Computed values

| crystal | symmetry | method | result |
|---|---|---|---|
| HfSe$_{2}$ | No. 194 | HSE06+D3(BJ) | volume of the conventional unit cell (6 atoms) 141.6 Å³ |
| Ru$_{2}$Si | No. 62 | r2SCAN+D3(BJ) | volume of the unit cell 153.9 Å³; number of formula units Z 4; volume per atom 12.83 Å³ |
| NbAl$_{2}$ | No. 139 | PET-OMat-S (machine-learned potential) | unit cell volume 99.40 Å³; number of formula units Z 2 |
| In$_{2}$GaP$_{2}$As | No. 156 | r2SCAN | unit cell volume (6 atoms) 148.5 Å³; volume per atom 24.75 Å³ |
| InZn$_{3}$ | No. 25 | MACE-MPA-0 (machine-learned potential) | unit-cell volume (4 atoms) 75.25 Å³; volume per atom 18.81 Å³ |
| RhIrPt | No. 164 | r2SCAN | unit cell volume 86.46 Å³; number of formula units Z 2 |
| Al$_{2}$SiS | No. 122 | r2SCAN+rVV10 | cell volume (16 atoms) 344.2 Å³; volume per atom 21.51 Å³ |
| BeCu$_{2}$I$_{4}$ | No. 121 | MACE-MPA-0+D3(BJ) (machine-learned potential) | unit cell volume 395.4 Å³; number of formula units Z 2; volume per atom 28.24 Å³ |
| CoCuSb | F-43m | LDA | unit cell volume (12 atoms) 189.2 Å³ |
| CdInAlTe4 | I-4 | HSE06+D3 | volume of the unit cell 445.6 Å³; number of atoms in the cell 14 |
| In$_{4}$AsP$_{3}$ | No. 38 | LDA | cell volume 404.1 Å³; number of formula units Z 2; volume per atom 25.25 Å³ |
| LuHI | No. 166 | r2SCAN+rVV10 | volume of the conventional unit cell (hexagonal axes, Z = 6) 388.1 Å³; volume per atom 21.56 Å³ |
| AgScBr$_{4}$ | No. 65 | HSEsol | unit cell volume (12 atoms) 344.8 Å³ |
| C$_{12}$H$_{12}$CoN$_{10}$O$_{10}$S$_{2}$ | No. 2 | r2SCAN+rVV10 | conventional cell volume (Z = 1) 495.4 Å³; volume per atom 10.54 Å³ |
| AgAuCu4Ga2Te8 | Imm2 | r2SCAN | cell volume (32 atoms) 877.1 Å³ |
| Zr8In4Al3Ga | I4/mmm | PBEsol | unit cell volume 638.6 Å³; number of atoms in the cell 32; volume per atom 19.95 Å³ |
| GaAlO$_{3}$ | No. 8 | MACE-MPA-0 (machine-learned potential) | volume of the conventional unit cell (20 atoms) 205.7 Å³; volume per atom 10.29 Å³ |
| Cu2GaBTe4 | I-4 | r2SCAN | cell volume V (Z = 2) 390.9 Å³ |
| Tl$_{2}$Te$_{5}$ | No. 12 | PBEsol | unit cell volume 462.0 Å³; number of formula units Z 2 |
| LiLuI$_{4}$ | No. 13 | r2SCAN+rVV10 | unit cell volume 428.2 Å³; number of formula units Z 2; volume per atom 35.68 Å³ |
| ordered W$_{0.5}$Mo$_{0.5}$S$_{2}$ | No. 160 | vdW-DF-C09 | unit-cell volume (hexagonal axes) 312.5 Å³; number of atoms in the cell 18 |
| TlNbO$_{3}$ | No. 160 | r2SCAN | unit cell volume (hexagonal axes, Z = 3) 207.9 Å³; volume per atom 13.86 Å³ |
| CdBi$_{2}$Te$_{2}$Se$_{2}$ | No. 5 | LDA | unit-cell volume 416.7 Å³; number of formula units Z 2; volume per atom 29.77 Å³ |
| CsRbI$_{2}$Cl$_{12}$ | No. 166 | r2SCAN | conventional cell volume (hexagonal axes) 1518 Å³; number of formula units Z 3 |